Calculated properties

HSE06 gives Ac₂InMnO₆ (space group #12) a largest sphere-integrated Mn moment magnitude of 3.34 Bohr magnetons.
HSE06 predicts that CrO₄Sr₂ (space group #11) has a largest sphere-integrated Cr moment magnitude of 1.51 Bohr magnetons.
HSE06 gives MgO₆Pt₂ (space group #162) a largest sphere-integrated O moment magnitude of 0.24 Bohr magnetons and a largest sphere-integrated Pt moment magnitude of 0.22 Bohr magnetons.
HSE06 gives BH₂MnO₆P (space group #152) a largest sphere-integrated Mn moment magnitude of 4.33 Bohr magnetons.
HSE06 predicts that Ba₄MnO₁₂Ta₃ (space group #229) has a largest sphere-integrated Mn moment magnitude of 4.22 Bohr magnetons and a largest sphere-integrated Ta moment magnitude of 0.10 Bohr magnetons.
HSE06 predicts that Cr₃O₁₆P₄Sb (space group #6) has a largest sphere-integrated Cr moment magnitude of 2.46 Bohr magnetons.
HSE06 predicts that LiPdCl4 (space group P-1) has a largest sphere-integrated Pd moment magnitude of 0.57 Bohr magnetons and a largest sphere-integrated Cl moment magnitude of 0.16 Bohr magnetons.
HSE06 predicts that AlFeIn₂O₆ (space group #146) has a largest sphere-integrated Fe moment magnitude of 4.02 Bohr magnetons and a largest sphere-integrated O moment magnitude of 0.12 Bohr magnetons.
HSE06 predicts that NaMnF3 (space group Pnma) has a largest sphere-integrated Mn moment magnitude of 4.26 Bohr magnetons.
HSE06 predicts that h-DyMnO₃ (remark: 4f moments left out) has a largest sphere-integrated Mn moment magnitude of 3.26 Bohr magnetons.
HSE06 gives O₁₂Rb₂TaU₃ (space group #12) a largest sphere-integrated U moment magnitude of 0.86 Bohr magnetons.
HSE06 predicts that FeMgNiO₉P₂ (space group #62) has a largest sphere-integrated Fe moment magnitude of 3.90 Bohr magnetons, a largest sphere-integrated Ni moment magnitude of 1.25 Bohr magnetons and a largest sphere-integrated O moment magnitude of 0.12 Bohr magnetons.
HSE06 gives MoO₆TiV (space group #102) a largest sphere-integrated V moment magnitude of 1.49 Bohr magnetons and a largest sphere-integrated Mo moment magnitude of 0.55 Bohr magnetons.
HSE06 predicts that Cl₃MoO (space group #14) has a largest sphere-integrated Mo moment magnitude of 0.38 Bohr magnetons.
HSE06 gives CsN₄Na (space group #141) a largest sphere-integrated N moment magnitude of 0.12 Bohr magnetons.
HSE06 predicts that CsO₄RbRu (space group #11) has a largest sphere-integrated Ru moment magnitude of 0.83 Bohr magnetons and a largest sphere-integrated O moment magnitude of 0.18 Bohr magnetons.
HSE06 gives CoHgO₇V₂ (space group #5) a largest sphere-integrated Co moment magnitude of 2.63 Bohr magnetons.
HSE06 gives RbPuTiCl6 (space group C2/c) a largest sphere-integrated Pu moment magnitude of 4.75 Bohr magnetons and a largest sphere-integrated Ti moment magnitude of 1.52 Bohr magnetons.
HSE06 predicts that GaMnO₆Rh (space group #102) has a largest sphere-integrated Mn moment magnitude of 2.63 Bohr magnetons, a largest sphere-integrated Rh moment magnitude of 0.88 Bohr magnetons and a largest sphere-integrated O moment magnitude of 0.17 Bohr magnetons.
HSE06 gives Br₈Ga₂In (space group #12) a largest sphere-integrated In moment magnitude of 0.33 Bohr magnetons.
HSE06 predicts that Ca₃Mo₂O₁₄Si₄ (space group #15) has a largest sphere-integrated Mo moment magnitude of 1.53 Bohr magnetons.
HSE06 predicts that AgCs₃F₇ (space group #127) has a largest sphere-integrated Ag moment magnitude of 0.38 Bohr magnetons and a largest sphere-integrated F moment magnitude of 0.16 Bohr magnetons.
HSE06 gives F₆MoNa₂Rb (space group #58) a largest sphere-integrated Mo moment magnitude of 1.71 Bohr magnetons.
HSE06 predicts that Cl₆CrIn₂Li (space group #225) has a largest sphere-integrated Cr moment magnitude of 2.75 Bohr magnetons.